Computed values

S8 Si1 Zr3 (space group P-3m1) / r²SCAN+D3(BJ) / volume of the unit cell: 259.9 Å³ / number of atoms in the cell: 12
Ir1 Sb1 (space group P63mc) / PET-MAD-S 1.6 (machine-learned potential) / volume of the unit cell (4 atoms): 100.9 Å³
K4SiCN4 (space group C2/m) / PET-OMat-S (machine-learned potential) / volume of the unit cell: 419.5 Å³ / number of formula units Z: 2 / volume per atom: 20.97 Å³
Co16 Ir3 (space group P-3m1) / r2SCAN / volume of the unit cell: 220.8 Å³ / number of formula units Z: 1
B4 Cr1 Y1 (space group Pbam) / PBEsol / volume of the unit cell (Z = 4): 228.7 Å³
Cr2 Ga3 Zn9 (space group P-3m1) / r2SCAN / volume of the unit cell (14 atoms): 215.2 Å³
A15 Nb3Ir / rMS-RPBEl / volume of the unit cell (Z = 2): 135.4 Å³
Re1 Tc1 Te1 Ti1 (space group P4/nmm) / r2SCAN / volume of the unit cell: 125.6 Å³ / number of formula units Z: 2